* Li1 Na1 S1 in F-43m: PET-OMAD-S (machine-learned potential) mean linear thermal expansivity at 300 K 33.30 10⁻⁶/K, heat-capacity-weighted average of the mode Grüneisen parameters at 300 K 1.985, constant-pressure heat capacity (Cp) at 300 K 72.30 J/(mol K), entropy at 298.15 K 85.86 J/(mol K)
* θ-TaN in P-6m2: PET-OMAD, quasi-harmonic to first order, at constant pressure, on a structure that the potential relaxed and DFT didn't heat capacity at constant pressure at 300 K by a learned potential 38.8 J/(mol K); vs experiment: TaN (phase not stated): heat capacity = 41 J/(mol K)